Computed values

1. hafnium zirconium aluminum arsenide Hf5ZrAlAs2 (Amm2): PET-MAD-S 1.6 (machine-learned potential) V/N 19.6 A^3/atom
2. K2PtH4 (P42/mnm), electrons: r2SCAN + spin-orbit coupling maximum PF/τ at 300 K 16 ×10¹⁰ W/(m K² s), maximum PF/τ at 600 K 34 ×10¹⁰ W/(m K² s), maximum PF/τ at 900 K 47 ×10¹⁰ W/(m K² s)
3. CaNb4O11 (P6322): DFT-r2SCAN (remark: elastically unstable) density ρ 4.72 g/cm3
4. Sc5CP2 (Pbam): DFT-r2SCAN 44 component of the elastic stiffness tensor in Voigt notation 100 GPa, 55 component of the elastic stiffness tensor in Voigt notation 96.9 GPa, 66 component of the elastic stiffness tensor in Voigt notation 60.1 GPa